DFT results

PET-OMAD-S (machine-learned potential) gives MgAl2O4 spinel [Fd-3m, No. 227] an average lattice thermal conductivity at 300 K of 30.20 W m⁻¹ K⁻¹ and a directionally averaged lattice thermal conductivity at 300 K without isotope scattering of 30.59 W m⁻¹ K⁻¹. In experiments on it, the thermal conductivity is 15.1 W/(m K) (spinel, ceramic).